DFT results

* La8As4P3S (space group #166): r²SCAN+rVV10 colour CIELAB (L*) 62, colour CIELAB (a*) 3, colour CIELAB (b*) 1, colour CIELAB (C*) 3
* Ti3AuC (space group #11): DFT-r2SCAN unscreened plasma energy of free electrons 2.46 eV, least unscreened plasma energy over polarisations 1.45 eV, lowest plasmon 14.70 eV, plasmonic quality −ε1/ε2 at 633 nm 0.04, sunlight absorbed by an opaque piece 43 %, daylight through a 10 nm film 25 %
* melt-quenched amorphous Ta28.57O71.43, point defect N_i, site-to-site average: DFT-HSE06 (remark: this method failed its lab check; a learned potential made the glass) effective correlation energy U (charge 0) 0.63 eV, effective correlation energy U (charge -1) 0.26 eV, effective correlation energy U (charge -2) -0.93 eV
* BaLaNi4Si2 (space group P-6m2): DFT-r2SCAN interband ε2 (0.5 eV) 27, interband ε2 (0.75 eV) 16, interband ε2 (1 eV) 17, interband ε2 (1.25 eV) 18, interband ε2 (1.5 eV) 16, interband ε2 (2 eV) 13
* BaMnCrO6 (space group #2): r²SCAN+U density 4.36 g/cm³, energy above competing phases 59 meV/atom
* Hg3SbI3 (space group #6): r²SCAN+rVV10 shifted to the HSE06 gap refractive index at long wavelengths 2.90, electronic permittivity 8.43, refractive index at 589 nm 3.05, birefringence at long wavelengths 0.382, birefringence at 589 nm 0.531, onset of direct absorption at 1 per μm 1.08 eV
* LaIrPdGa2 (space group #129): DFT-r2SCAN electrons per atom (filled shells, Pd 4d) 9.3, band centre from the Fermi level (filled shells, Pd 4d) -3.43 eV, electrons per atom (filled shells, Ga 4s) 1.2, band centre from the Fermi level (filled shells, Ga 4s) -6.83 eV, electrons per atom (filled shells, Ga 4p) 2.0, band centre from the Fermi level (filled shells, Ga 4p) -3.05 eV
* RbAgSiCl6 (space group #149), at a pressure of 2 GPa: DD-r²SCANH calculated band gap 6.03 eV